Calculated properties

| Crystal | Symmetry | Case | Theory | Result |
|---|---|---|---|---|
| CsKRbBiF6 | R3 | - | HSE06+BSE | binding energy of the lowest direct exciton 2.005 eV; energy of the lowest bright exciton 4.354 eV; refractive index at 589 nm with excitons 1.641 |
| YAl6BN8 | P3m1 | - | HSE06+BSE | binding energy of the lowest direct exciton 0.444 eV; energy of the lowest bright exciton 3.357 eV; refractive index at 589 nm with excitons 2.442 |
| delafossite AgAlO2 | R-3m | +1.5% uniaxial strain along [11-20] | HSE06+BSE | binding energy of the lowest direct exciton 0.412 eV; energy of the lowest bright exciton 3.911 eV; onset of strong absorption (10 per μm) 3.689 eV; reflectance at 589 nm 17.84 %; refractive index at 589 nm 2.462 |
| ZnCN2 (zinc carbodiimide) | P6_3/mmc | - | G0W0+BSE | binding energy of the lowest direct exciton 0.465 eV; refractive index at 589 nm with excitons 2.075 |
| BaIrP | Cmce | (001)-oriented surface, 3.8 Å film | HSE06+BSE | binding energy of the lowest direct exciton 0.648 eV; energy of the lowest bright exciton 0.662 eV |
| CsRbSn2F6 | Pm | on the lattice of CsRbGe2F6 | G0W0+BSE | binding energy of the lowest direct exciton 1.010 eV; energy of the lowest bright exciton 3.122 eV; refractive index at 589 nm with excitons 1.901 |
| CsRb2SbF6 | R3 | - | HSE06+BSE | binding energy of the lowest direct exciton 1.855 eV; energy of the lowest bright exciton 3.818 eV; refractive index at 589 nm with excitons 1.659 |
| CsFeO6I | P312 | at 5 GPa | HSE06+BSE | binding energy of the lowest direct exciton 2.238 eV; energy of the lowest bright exciton 2.453 eV |
| Tl2ZnF4 | I4/mmm | - | HSE06+BSE | binding energy of the lowest direct exciton 0.575 eV; onset of strong absorption (10 per μm) 4.262 eV; reflectance at 589 nm 11.88 %; refractive index at 589 nm 2.052 |
| Ba2ZnF6 | P-3m1 | - | HSE06+BSE | binding energy of the lowest direct exciton 1.729 eV; refractive index at 589 nm with excitons 1.657 |
| SrO2 (strontium dioxide) | I4/mmm | at 9 GPa | HSE06+BSE | binding energy of the lowest direct exciton 1.322 eV; refractive index at 589 nm with excitons 1.900 |
| GaSbO4 (gallium antimonate) | F-43m | - | HSE06+BSE | binding energy of the lowest direct exciton 1.378 eV |